DFT results

Formula; Symmetry; Case; Theory; Remark; Result
tetragonal Ta₅MoCo₄; No. 123; -; EAM (force field); -; "shear modulus (VRH average) 40.30 GPa; polycrystalline Young's modulus (Hill) 112.1 GPa; elastic stiffness constant C11 182.5 GPa; elastic stiffness constant C12 171.6 GPa; elastic stiffness constant C13 155.0 GPa; elastic stiffness constant C33 221.1 GPa"
monoclinic PbCd₂Se₃; No. 15; -; MACE-MPA-0 (machine-learned potential); -; "shear modulus (VRH average) 22.56 GPa; polycrystalline Young's modulus (Hill) 58.30 GPa; isotropic Poisson ratio (VRH) 0.292; v_L (polycrystal) 3.267 km/s; aggregate shear-wave velocity V_S 1.771 km/s; Debye temperature from elastic constants 199.3 K"
Ni7PdSi4; I-42m; -; PET-OMat-S (machine-learned potential); -; "shear modulus (VRH average) 43.93 GPa; polycrystalline Young's modulus (Hill) 120.8 GPa; elastic stiffness constant C11 198.9 GPa; elastic stiffness constant C12 137.1 GPa; elastic stiffness constant C13 144.0 GPa; elastic stiffness constant C33 194.8 GPa"
rhombohedral KBiZr₂O₆; No. 146; -; PET-MAD-S 1.6 (machine-learned potential); -; "shear modulus (VRH average) 65.08 GPa; polycrystalline Young's modulus (Hill) 161.3 GPa; elastic stiffness constant C11 209.6 GPa; elastic stiffness constant C12 78.55 GPa; elastic stiffness constant C13 50.12 GPa; elastic stiffness constant C33 164.8 GPa"
TaFe2Ni2Zn; Imm2; 1 + 1 superlattice; MACE-MPA-0 (machine-learned potential); -; "shear modulus (VRH average) 79.28 GPa; polycrystalline Young's modulus (Hill) 208.8 GPa; frequency of the highest optical mode at Γ in the computed cell 363.0 1/cm; isotropic Poisson ratio (VRH) 0.317; v_L (polycrystal) 5.349 km/s; aggregate shear-wave velocity V_S 2.768 km/s"
tetragonal Fe₂CoPt₂Ni; No. 99; -; EAM (force field); -; "shear modulus (VRH average) 52.17 GPa; polycrystalline Young's modulus (Hill) 143.2 GPa; elastic stiffness constant C11 281.9 GPa; elastic stiffness constant C12 131.7 GPa; elastic stiffness constant C13 176.3 GPa; elastic stiffness constant C33 186.3 GPa"
orthorhombic ordered Zr₅Cu₂In₀.₅Ga₀.₅; No. 65; -; PET-MAD-S 1.6 (machine-learned potential); doubtful: it relaxed to a cell whose proportions differ from the given one's by over 8%; "shear modulus (VRH average) 28.38 GPa; polycrystalline Young's modulus (Hill) 78.03 GPa; frequency of the highest optical mode at Γ in the computed cell 227.8 1/cm; mixing energy relative to Zr₅Cu₂In and Zr₅Cu₂Ga in the I4/mmm structure 3.546 meV/atom; isotropic Poisson ratio (VRH) 0.375; v_L (polycrystal) 4.400 km/s"
tetragonal Y₃AuZn₂; No. 123; -; MACE-MPA-0 (machine-learned potential); -; "shear modulus (VRH average) 32.89 GPa; polycrystalline Young's modulus (Hill) 84.35 GPa; elastic stiffness constant C11 99.18 GPa; elastic stiffness constant C12 49.61 GPa; elastic stiffness constant C13 47.12 GPa; elastic stiffness constant C33 95.00 GPa"